Computed values

Calculations on AlVO4-type AlPO4 (space group P-1) with r2SCAN yield a distance to the next valence band of 0.00 eV.

Calculations on orthorhombic TiAg$_{2}$Fr$_{2}$Se$_{4}$ (space group C222) with r2SCAN+rVV10 yield a distance to the next valence band of 0.22 eV.

Calculations on monoclinic InCs$_{3}$S$_{3}$ (space group C2/m) with r2SCAN+rVV10 yield a distance to the next valence band of 0.00 eV.

With r2SCAN+rVV10, we obtain for RbLiPdCl6 (space group P312) a distance to the next valence band of 0.00 eV.